| Formula | Symmetry | System | Functional | Remark | Result | experiment |
|---|---|---|---|---|---|---|
| P63/mmc Na3P(0001) on Cmcm SnSe(010), fit 2 | - | - | r²SCAN+rVV10 | - | work of separation 0.569 J/m²; shortest distance across 2.58 Å; interface dipole -1.57 eV | - |
| chalcopyrite ZnGeAs2 | - | (110) in-plane biaxial strain of +1.2% | LC-ωPBE | - | theoretical smallest direct gap 5.608 eV; energy relative to the unstrained cell 3.639 meV/atom; mean in-plane stress, positive in tension 2.238 GPa | unstrained ZnGeAs2 (chalcopyrite, I-42d): band gap = 1.16 eV |
| tetragonal ordered In0.5Al0.5Sb | P-4m2 | Sb antisite on the Al site, optimal growth conditions for forming the defect | r²SCAN+rVV10 with HSE06 band edges | - | formation energy with Fermi level at valence band top (charge +2) 0.56 eV; formation energy with Fermi level at valence band top (charge +1) 0.77 eV; formation energy with Fermi level at valence band top (charge 0) 1.39 eV; formation energy with Fermi level at valence band top (charge -1) 2.70 eV; formation energy with Fermi level at valence band top (charge -2) 4.04 eV | - |
| orthorhombic Ca2GeO4 | Pnma | N at the O position, 4c lattice site at (0.41, 0.25, 0.26) in reduced coordinates | r²SCAN with HSE06 band edges | - | unpaired electrons (charge +3) 2; unpaired electrons (charge +2) 1; unpaired electrons (charge 0) 1; unpaired electrons (charge -1) 0.00 | - |
| double perovskite La2MgGeO6 | - | at a temperature of 600 K | r²SCAN | - | cubic forces at classical thermal displacements percent of harmonic 19; four phonon percent of heat carrying phonons scattering 24; tunnelling percent of conductivity 35 | - |
| orthorhombic ZrGe2(010)/trigonal HfS2(0001) | - | - | r²SCAN+rVV10 | this method failed a lab check: work of separation | work of separation 1.25 J/m² | - |
| Al2Ge3As4 | P-3m1 | - | HSE06 | - | volume 23.3 Å³/atom | - |
| tetragonal Sr5Mn5O13 | P4/m | - | r²SCAN+U | - | vibrational free energy (50 K) 58 meV/atom; vibrational free energy (100 K) 57 meV/atom; vibrational free energy (200 K) 47 meV/atom; vibrational free energy (298 K) 29 meV/atom; vibrational free energy (600 K) -63 meV/atom; vibrational free energy (1000 K) -242 meV/atom | - |
| rhombohedral SrEu2(PO4)2 | R-3m | - | r²SCAN | - | mean electron mass 1.60 m_e | - |
| hexagonal Nb6NiAs2 | P-62m | - | r²SCAN | - | states at the Fermi level 0.81 per eV per atom | - |
| Fd-3m ZnFe2O4(100) on P-4m2 AlGaAs2(100) [zincblende (110)] | - | - | r²SCAN+rVV10 | - | work of separation 2.20 J/m²; shortest distance across 1.73 Å; interface dipole 1.43 eV | - |
| Cu2Au4Ga | I4/mmm | - | r²SCAN | metallic, and in good metals electrons carry most of the heat | bulk over shear modulus 5.35; longitudinal sound speed 3.44 km/s; transverse sound speed 1.33 km/s; mean sound speed 1.51 km/s; Debye temperature 176 K; minimum lattice thermal conductivity 0.52 W/(m K) | - |
| tetragonal Ca4In2N (101) surface | I4_1/amd | top layer Ca, then CaN, Ca and In | r²SCAN | - | tensile surface stress averaged over directions 0.7 N/m | - |
| tetragonal LaFeCoB2 (100) surface | I-4m2 | film thickness 5.4 Å | HSE06 | doubtful: it includes the strain energy of another functional's geometry | surface energy 2.56 J/m2 | - |
| cubic Ca3GaO | Pm-3m | - | r²SCAN | - | states at the Fermi level per eV per atom of its element (Ca 3d) 0.24; states at the Fermi level per eV per atom of its element (Ga 4s) 0.007; states at the Fermi level per eV per atom of its element (Ga 4p) 0.74; states at the Fermi level per eV per atom of its element (O 2p) 0.006 | - |
| trigonal Rb3Bi2PaO9 | P-3m1 | - | r²SCAN | - | volume 15.6 Å³/atom | - |
| rhombohedral ordered Sn0.75Ge0.25Te | R3m | - | r²SCAN+rVV10 | - | electron mass (in the ab plane) 0.44 m_e; electron mass (along c) 0.29 m_e | - |
| CaVO2 | R-3m | - | r²SCAN+U | - | hole mass (in the ab plane) 8.6 m_e; hole mass (along c) 22 m_e | - |
| trigonal BaHgNpBr6 | P312 | - | HSE06 | - | theoretical band gap 1.14 eV | - |
| rhombohedral Mg2P2Se6 | R-3 | P vacancy | HSE06 | - | transition level above valence band (+1/0) 1.82 eV; transition level below conduction band (+1/0) 1.19 eV; transition level above valence band (0/-1) 2.01 eV; transition level below conduction band (0/-1) 1.00 eV; transition level above valence band (-1/-3) 2.38 eV; transition level below conduction band (-1/-3) 0.63 eV | - |
| rhombohedral Ti3Ta2Al2 | R-3m | - | r²SCAN | - | states at Fermi level with spin-orbit coupling 0.86 per eV per atom; cohesive energy with spin-orbit coupling 5.40 eV/atom | - |
| tetragonal Mg2NiAu | P4/mmm | - | r²SCAN | - | bulk modulus 92 GPa | - |
| rhombohedral YSc2Zr | R-3m | - | PBEsol | - | net moment 0.00 μB/atom | - |
| triclinic Ni2Cu13 | P-1 | - | r²SCAN | - | states at the Fermi level per eV per atom of its element (Ni 3d) 0.85; states at the Fermi level per eV per atom of its element (Cu 3d) 0.11 | - |
| tetragonal KCdSb | P4/nmm | interstitial Sb, optimal growth conditions for forming the defect | r²SCAN+rVV10 with HSE06 band edges | - | formation energy with Fermi level at valence band top (charge +2) 2.33 eV; formation energy with Fermi level at valence band top (charge +1) 1.99 eV; formation energy with Fermi level at valence band top (charge 0) 2.34 eV; formation energy with Fermi level at valence band top (charge -1) 2.82 eV | - |
| o-HfO2 | Pca2_1 | La at the Hf position next to F at the O position | r²SCAN | - | transition level above valence band (+1/0) 0.00 eV; transition level above valence band (0/-2) 4.68 eV | - |
| Zr2TiSnO8 | P2 | electrons | HSE06+SOC | - | Seebeck coefficient at 600 K (doping 1e+18 per cm³) -750 μV/K; Seebeck coefficient at 600 K (doping 1e+19 per cm³) -552 μV/K; Seebeck coefficient at 600 K (doping 1e+20 per cm³) -354 μV/K; Seebeck coefficient at 600 K (doping 1e+21 per cm³) -161 μV/K | - |
| 4H-SiC | - | F at an interstitial site next to vanadium at the Si position | r²SCAN | - | binding energy (positive if they attract) (V_Si(+1) + F_i(+1) → V_Si–F_i(+2)) 0.91 eV; binding energy (positive if they attract) (V_Si(0) + F_i(+1) → V_Si–F_i(+1)) 1.32 eV; binding energy (positive if they attract) (V_Si(+1) + F_i(-1) → V_Si–F_i(0)) 1.02 eV; binding energy (positive if they attract) (V_Si(0) + F_i(-1) → V_Si–F_i(-1)) 0.73 eV; binding energy (positive if they attract) (V_Si(-1) + F_i(-1) → V_Si–F_i(-2)) 0.36 eV | - |
| MnCo2Sn3 | Cmmm | - | SevenNet-l3i5 (machine-learned potential) | - | lowest optical phonon at the zone centre (negative if imaginary) 35.15 cm⁻¹ | - |
| NbRuCoAl | F-43m | - | PBEsol | - | lowest optical phonon at the zone centre (negative if imaginary) 199.8 cm⁻¹ | - |
| rhombohedral Y3Rh8Zn | R3m | - | r²SCAN | - | absorption of a small sphere in water (400 to 700 nm) 14 μm²/μm³; absorption of a small sphere in water (700 to 1350 nm) 3.3 μm²/μm³ | - |
| cubic Sr3LaBi3 | P2_13 | - | r²SCAN+rVV10 | - | nearest neighbours (La–Bi) 3.28 Å; nearest neighbours (Sr–Bi) 3.35 Å | - |